Simulation summary

cubic CoSi(100)/C-type Lu2O3(100) stack | r²SCAN+rVV10 | shortest interatomic distance across the interface 1.68 Å | interfacial dipole 2.29 eV
face-centered cubic Ag(100)/tetragonal Pb2ZrTiO6(110) [perovskite (100)] stack | r²SCAN+rVV10 | shortest interatomic distance across the interface 2.42 Å | interfacial dipole 1.19 eV